When gallium at the aluminum position (Ga_Al) (next to 9 Al and 3 Cr) in α-Cr5Al8 (No. 160) (1/16 substitution) is calculated with AM05, the density of states within about 0.4 eV of the Fermi energy is 0.872 states/eV per atom, the near-E_F spin polarization is -1.71 %, the total magnetization of the cell is 4.458 Bohr magnetons and the maximum local spin moment is 0.793 Bohr magnetons.

When a neutral silicon-on-tin antisite (Si_Sn) (site 2 of 4) in monoclinic Sn4SiGe5 (No. 8) (periodic cell with 30 atoms) is calculated with optPBE-vdW, the density of states within about 0.4 eV of the Fermi energy is 0.093 states/eV per atom.

We ran rMGGAC on orthorhombic CrPd2 (No. 69) and found that its density of states within about 0.4 eV of the Fermi energy is 0.731 states/eV per atom and its maximum local spin moment is 3.216 Bohr magnetons.

When monoclinic W3ReSSe7 (No. 6) is calculated with HLE17, the density of states within about 0.4 eV of the Fermi energy is 0.221 states/eV per atom, the near-E_F spin polarization is 12.60 % and the maximum local spin moment is 0.480 Bohr magnetons.

When orthorhombic LaCeIr2Ga6 (No. 38) is calculated with r2SCAN, the density of states within about 0.4 eV of the Fermi energy is 1.062 states/eV per atom and the energy relative to the composition-weighted average of LaIrGa3 and CeIrGa3 in their I4mm forms is 5.479 meV per atom.

We ran HSE06 on monoclinic Pd7Cu3 (No. 12) and found that its density of states within about 0.4 eV of the Fermi energy is 0.604 states/eV per atom.

We ran vdW-DF2 on monoclinic Hf2Zr2C2SO (No. 10) and found that its density of states within about 0.4 eV of the Fermi energy is 0.288 states/eV per atom.

When monoclinic Co2Cu5Ni5 (No. 12) (under biaxial strain of +1.5% in the (001) plane) is calculated with r2SCAN (remark: doubtful: the average over energy may be far from the value at the Fermi level itself, and can even change the other way), the density of states within about 0.4 eV of the Fermi energy is 0.851 states/eV per atom.

We ran r2SCAN on a neutral Rh vacancy (next to 8 Rh and 4 Ti) in TiRh5Zn2 (I4/mmm) (32-atom cell) and found that its density of states within about 0.4 eV of the Fermi energy is 0.714 states/eV per atom.

When a 2D slab of MnAsS4 is calculated with HISS, the density of states within about 0.4 eV of the Fermi energy is 0.182 states/eV per atom, the near-E_F spin polarization is 6.07 % and the maximum local spin moment is 3.342 Bohr magnetons.

We ran SG4 on orthorhombic Fe3Ga2Si4 (No. 63) and found that its density of states within about 0.4 eV of the Fermi energy is 0.363 states/eV per atom.

When 3R-NbS2 (No. 160) is calculated with r2SCAN+D3(BJ), the density of states within about 0.4 eV of the Fermi energy is 0.695 states/eV per atom, the isotropic shear modulus μ (Hill approximation) is 28.76 GPa, the Young's modulus E in the Hill approximation is 73.03 GPa, the C11 is 185.6 GPa, the C12 is 70.52 GPa and the C13 is 7.86 GPa.

When Ba2Mg4Cu2ZnCd (P4mm) is calculated with r2SCAN+rVV10 (remark: doubtful), the density of states within about 0.4 eV of the Fermi energy is 0.580 states/eV per atom.

We ran r2SCAN+SOC on trigonal Pt5Se6Te4 (No. 164) and found that its density of states within about 0.4 eV of the Fermi energy is 0.328 states/eV per atom.

We ran rev-vdW-DF2 on Sb substituting for As (9-fold site) in SrRh6As4 (P-6m2) (1 in 12) and found that its density of states within about 0.4 eV of the Fermi energy is 0.506 states/eV per atom.

We ran HISS on silicon at the aluminum position (Si_Al) (next to 6 Al and 4 Ni) in monoclinic CaNi5Al7 (No. 5) (1/14 substitution) and found that its density of states within about 0.4 eV of the Fermi energy is 0.296 states/eV per atom.